First-principles data

Compound & Symmetry & System & Method & Remark & Result & measured \\
\hline
CuCo2RhTe6 & P-31m & (0001) surface & RPBE & - & ΔE$_{ads}$(CH$_3$) at the RPBE level 0.78 eV & - \\
cubic perovskite TlNiF$_3$ & - & biaxially strained by +1% in the (110) plane & Hartree-Fock & - & net magnetic moment μ 0.0 μB/atom & unstrained TlNiF3 (6H, P63/mmc): saturation moment per atom 0.084 μB (77 K) \\
NaHf$_2$(AsO$_4$)$_3$ & R$\bar{3}$c, No. 167 & Na-on-Hf antisite defect ($\mathrm{Na_{Hf}}$) & r²SCAN with HSE06 band edges & further charges may be stable & (0/-1) thermodynamic transition level above the valence band edge 1.33 eV; (0/-1) thermodynamic transition level below the conduction band edge 4.86 eV; (-1/-2) thermodynamic transition level above the valence band edge 1.95 eV; (-1/-2) thermodynamic transition level below the conduction band edge 4.25 eV; (-2/-3) thermodynamic transition level above the valence band edge 2.22 eV; (-2/-3) thermodynamic transition level below the conduction band edge 3.98 eV & - \\
CaV2O6 & C2/m & electrons & r²SCAN with spin–orbit coupling & The electrons are so heavy that they may hop rather than move in bands, which the calculation assumes & thermopower at 600 K for a doping level of 1e+18 cm⁻³ -884 μV/K; thermopower at 600 K for a doping level of 1e+19 cm⁻³ -686 μV/K; thermopower at 600 K for a doping level of 1e+20 cm⁻³ -487 μV/K; thermopower at 600 K for a doping level of 1e+21 cm⁻³ -288 μV/K & - \\
Ba$_3$V$_6$O$_{17}$(O$_2$) & P1, No. 1 & neutral missing vanadium atom ($\mathrm{Va_{V}}$), V-rich & r2SCAN meta-GGA & - & E$_{form}$ 9.3 eV & - \\
CoIr$_3$Sb$_4$S$_4$ & R3, No. 146 & - & SevenNet-0 (machine-learned potential) & - & lowest zone-center optical phonon frequency (negative if imaginary) 63.42 cm^-1 & - \\
RbPtOsO6 & Imma & - & HSE06 hybrid DFT & - & calculated band-gap energy 0.0 eV & - \\
RhPS4 & P-1 & - & r²SCAN with spin–orbit coupling & The undoped crystal's own electrons and holes change the coefficient by 10 μV/K or more up to 10¹⁸ per cm³ at 900 K, and the second set's often at heavier doping and lower temperature too. Those values hang on the gap, and on giving electrons and holes the same relaxation time. r2SCAN usually makes a gap too narrow. HSE06 gives these bands a gap of 2.11 eV & intrinsic electrical conductivity divided by the relaxation time at 900 K 0.0040 ×10¹⁸ per Ω m s & - \\